Calculated properties

According to SevenNet-l3i5 (machine-learned potential), NbTiGe in I4/mmm, No. 139 has a unit cell volume (12 atoms) of 197.0 Å³. According to MACE-MPA-0 (machine-learned potential), Ca$_{3}$IrO$_{6}$ in Fm-3m, No. 225 has a unit cell volume of 557.1 Å³ and a number of formula units Z of 4. According to HISS, Ca$_{2}$Mn$_{3}$As$_{2}$O$_{2}$ in I-4m2, No. 119 has a cell volume (Z = 2) of 312.5 Å³. At the HSE06 level, V$_{5}$Mo in P-3m1, No. 164 (remark: doubtful: it relaxed to a cell whose proportions differ from the given one's by over 8%) shows a cell volume V of 80.58 Å³, a number of formula units Z of 1 and a volume per atom of 13.43 Å³. At the r2SCAN level, LaIrSiP in P4/nmm, No. 129 shows a unit cell volume (Z = 2) of 160.2 Å³ and a volume per atom of 20.02 Å³. At the r2SCAN level, Cr$_{2}$AgC in P-6m2, No. 187 shows a unit cell volume of 100.8 Å³ and a number of atoms in the cell of 8. At the r2SCAN level, LaPt$_{4}$In in F-43m, No. 216 shows a volume of the conventional unit cell of 456.2 Å³, a number of formula units Z of 4 and a volume per atom of 19.01 Å³. According to r2SCAN, MgPd$_{4}$Al$_{3}$ in Im-3m, No. 229 has a cell volume V of 231.5 Å³ and a number of atoms in the cell of 16.